First-principles data

At the r²SCAN+rVV10 level, RhBi₇Br₈ (P2₁/c, monoclinic) shows a net magnetisation of 0.00 μB per formula unit.
At the r²SCAN level, KNaC2 (P63/mmc) shows a net magnetisation of 0.00 μB per formula unit.
According to r²SCAN, U2SbAs3 (P-4m2) has a net magnetisation of 0.00 μB per formula unit.
At the r²SCAN+rVV10 level, PuAgNaCl₅ (C2/c, monoclinic) shows a net magnetisation of 5.00 μB per formula unit.
At the vdW-DF-cx level, Pt3Ni2Al (Cmmm) (remark: another spin order may be lower) shows a net magnetisation of 1.11 μB per formula unit.
At the MGGAC level, Ru₃MnV₂ (P4/mmm, tetragonal) (remark: not the ground state) shows a net magnetisation of 4.64 μB per formula unit.
According to PBE, Mn₅O₈ (C2/m, monoclinic) (remark: other calculations of this phase find no net moment) has a net magnetisation of 1.00 μB per formula unit.
At the r²SCAN level, Mn₃As₂ (Cmc2₁, orthorhombic) shows a net magnetisation of 0.00 μB per formula unit.
According to HSEsol, Al₈Mg₁₆Ag₇RbTe₃₂ (I-42m, tetragonal) has a net magnetisation of 0.00 μB per formula unit.
According to r²SCAN, CuErO₂ (P6₃/mmc, hexagonal) (remark: 4f moments left out) has a net magnetisation of 0.00 μB per formula unit.
At the r²SCAN level, shandite-type Pb₂Pd₃S₂ shows a net magnetisation of 0.00 μB per formula unit.
According to r²SCAN+U, CrFe₂LuO₆ (P1, triclinic) has a net magnetisation of 1.67 μB per formula unit.